CuPd2O3 (space group Cccm), temperature: 300 by Boltzmann equation in PET-MAD, on a structure that the potential relaxed and DFT didn't => relative coherence contribution to the lattice thermal conductivity at 300 K (BTE, machine-learned potential) 1.00 %, fraction of the scattering of heat-carrying phonons arising from four-phonon (4ph) processes at 300 K in a Boltzmann transport calculation with a machine learning interatomic potential (MLIP) 9.0 %, MFP below which phonons contribute 50% of κ_lat at 300 K (ML potential, BTE) 121.9 nm, aa component of the lattice thermal conductivity tensor at 300 K (phonon Boltzmann equation, ML interatomic potential) 26.54 W m⁻¹ K⁻¹, lattice thermal conductivity along the b axis at 300 K from the Boltzmann transport equation with a machine-learning potential 40.10 W m⁻¹ K⁻¹, κ_L along c at 300 K (MLIP-BTE) 36.38 W m⁻¹ K⁻¹
Ba2Ag (space group I4/mmm) by r2SCAN+rVV10 => layer thickness between outermost atomic planes 3.86 Å, relaxation strain of the exfoliated layer -1.1 %, d_interlayer (bulk) 7.60 Å, shortest interatomic distance between layers 4.73 Å
Sr3Ag (space group Cmcm) by DFT-r2SCAN => volumetric mass density 3.56 g/cm3
L-Mg2NF, at 10 GPa by DFT-HSE06 => computed band gap 3.94 eV
NbCl2I2 (space group Immm), neutral I-on-Cl antisite, 40-atom cell, from the pure elements by r2SCAN+rVV10 => E_f 1.15 eV
BaMgTl (space group P4/nmm) by DFT-r2SCAN => R at λ = 450 nm 54 %, R at λ = 550 nm 44 %, R at λ = 633 nm 49 %, R at λ = 650 nm 49 %
FePd2Ag (space group P4/mmm) by r2SCAN with spin–orbit coupling => magnetocrystalline anisotropy energy per unit volume -1.05 MJ/m³, MAE -0.39 meV per magnetic atom, μ₀M_spin 0.76 T
Tl5AgO2Te (space group P4/mmm) by TPSS => E_form -0.26 eV atom⁻¹
MgLaNiAl, (110) film, about 8 Å thick (on the ordered crystal's own axes) by N12-SX => work function φ 3.91 eV
CrSnF4 (space group I4_1md) by r2SCAN+U => hull distance 211 meV atom⁻¹, volumetric mass density 4.37 g/cm3, energy of formation including the spin-orbit interaction -2.417 eV atom⁻¹
Cu2In2Se3S (space group C2), Cu vacancy hopping, ion charge: 1, path: the easiest by r2SCAN on a learned potential's paths => activation energy for migration 1.11 eV
Ba5Zn4In (space group P4/mmm) by DFT-r2SCAN => shear modulus μ 15.8 GPa, Young's modulus E 38.7 GPa, Poisson's ratio ν 0.22, volumetric mass density 5.07 g/cm3, inverse volume compressibility 23.3 GPa, universal elastic anisotropy index 0.25
C14H12INTe (space group P-1) by r2SCAN+rVV10 => hull distance 196 meV atom⁻¹, energy of cohesion 4.99 eV atom⁻¹, volumetric mass density 2.21 g/cm3, energy of formation including the spin-orbit interaction 0.005 eV atom⁻¹
WFe5 (space group P-62m) by DFT-HSE06 => min. optical phonon freq. at Γ (imag. as negative) 150.3 cm⁻¹
Mg4Hf4Cu3AgAu4 (space group P-43m) by PET-MAD-S 1.6 (machine-learned potential) => min. optical phonon freq. at Γ (imag. as negative) -30.37 cm⁻¹
SrPt2In (space group Pmma) by DFT-r2SCAN => mean Bader charge on strontium atoms 1.39 e, mean Bader charge on platinum atoms -0.70 e, mean Bader charge on indium atoms 0.02 e